Simulation summary

| Formula | Symmetry | System | Method | Result |
|---|---|---|---|---|
| defect chalcopyrite zinc thiogallate | - | - | AMSET without the carriers' screening of phonons (r²SCAN's bands fitted to HSE06's, with spin-orbit coupling) | fraction of hole scattering due to polar phonons in the pure crystal at 600 K 93 %; AMSET p-type PF_best/PF_worst at 600 K and the optimal doping for the best axis 1.2; doping-optimised p-type AMSET power factor along the most favourable axis at 600 K 16.9 μW/(cm K²); p-type conductivity at p = 10¹⁹ cm⁻³ and 600 K (AMSET) 9 S/cm; AMSET-calculated mobility at 600 K for a hole concentration of 10¹⁹ cm⁻³ 6 cm² V⁻¹ s⁻¹ |
| V7Mo2 | C2/m, no. 12 | biaxially strained by +0.75% in the (100) plane | PET-MAD-S 1.6 (machine-learned potential) | energy difference ΔE with respect to the unstrained lattice 1.183 meV atom⁻¹; mean in-plane stress (negative in compression) 1.833 GPa |
| Cu2ZnGeTeS3(0 1 0) surface | Cm, no. 8 | terminated by S over Cu, from the bulk band edges | r2SCAN | E_vac − E_CBM 4.8 eV |
| NiU2O6 | P321 | - | HSE06 | computed electronic band gap 3.6 eV |
| TaNb2VN4 | Pmm2 | - | r2SCAN | maximum distance from V to its first-shell neighbors 2.168 Å |
| NaScGeS4 | C2/m, no. 12 | - | r²SCAN+rVV10 | magnetization M 0.0 μB per atom |
| Na3(CN2)(N3) | Pm-3m, no. 221 | - | r²SCAN, of the electrons alone, at long wavelengths | n_max − n_min 0.000; real part of the refractive index 1.585 |
| BiPdTeO6 | P-31c, no. 163 | - | r2SCAN | ΔE_f -1.0 eV atom⁻¹ |
| RbLiPu2Se4 | Cmcm | - | r²SCAN+rVV10 | hole effective mass along the a axis 2.0 mₑ; hole mass parallel to the c-axis 3.9 mₑ |
| TiNb3C4 | Cmmm, no. 65 | - | r2SCAN | CIELAB lightness 67; colour parameter a* 4; b* (CIELAB color) 1; CIELAB chroma 4 |
| Y3IrAl3SnGe | P-6, no. 174 | +0.75% strain applied along the [11-20] axis | PBEsol | cell volume per atom 20 Å3/atom |
| Rb2HgNbBr6 | R-3m, no. 166 | - | r²SCAN+rVV10 | magnetization M 0.1 μB per atom |